Calculated properties

With PBEsol+DMFT, we obtain for Fe4Ni (#166) an electronic heat capacity coefficient γ of 102.75 mJ/(mol K²). Calculations on L12 Ni3Ti (element: Ni) with r²SCAN, harmonic, at constant volume yield a harmonic heat capacity at 298 K by r2SCAN of 91.2 J/(mol K). Measurements on Ni3Ti (P63/mmc) find a heat capacity of 93.5 J/(mol K) (298 K).